First-principles data

| formula | symmetry | method | volume-specific absorption cross-section σ<sub>abs</sub>/V of a small sphere in H₂O (400–700 nm) [μm²/μm³] | volume-specific absorption cross-section σ<sub>abs</sub>/V of a small sphere in H₂O (700–1350 nm) [μm²/μm³] |
|---|---|---|---|---|
| Al1 Co2 Ti3 | P4/mmm, #123 | DFT-r2SCAN | 10 | 4.7 |
| Ag1 O2 Tl1 | R-3m, #166 | DFT-r2SCAN | 4.1 | 0.73 |
| Nb1 Pt1 Zr2 | P4/mmm, #123 | DFT-r2SCAN | 15 | 4.0 |
| Ni2CuB2 | P4/mbm | DFT-r2SCAN | 19 | 6.7 |
| Au1 Rh1 Ta6 | Pm-3, #200 | DFT-r2SCAN | 10 | 3.1 |
| WCrPt6 | P4/mmm | DFT-r2SCAN | 8.8 | 3.2 |
| Sb2 Y1 | C2/m, #12 | r2SCAN+rVV10 | 15 | 5.8 |
| LaTaSi3 | P63/mmc | DFT-r2SCAN | 9.7 | 4.7 |
| Al1 Rh4 Sc3 | R-3m, #166 | DFT-r2SCAN | 20 | 5.7 |
| Al10 Ir2 La1 | Cmcm, #63 | DFT-r2SCAN | 11 | 3.6 |
| Rh4PdGa3 | P4/mmm | DFT-r2SCAN | 15 | 4.5 |
| Cu4 In2 Mn1 Ti1 | P4/mmm, #123 | DFT-r2SCAN | 14 | 6.0 |
| Co8 Sc1 | I4/mmm, #139 | DFT-r2SCAN | 13 | 3.7 |
| SC16 GaAs | Pa-3 | DFT-r2SCAN | 5.0 | 0.99 |
| C2 Mn2 Sr1 | I4/mmm, #139 | DFT-r2SCAN | 18 | 9.2 |
| Au7 Ca2 Ge1 | P-4m2, #115 | DFT-r2SCAN | 27 | 4.3 |